Computed values

GaAl3P4 [P-43m] was studied in hybrid DFT (HSE06), where its average volume per atom equals 20.5 Å³ per atom.
Within r2SCAN+rVV10, an Au(100)/NaRhO2(10-14) junction (remark: this method failed a lab check: work of separation) is found to have a W_sep of 1.25 J m⁻².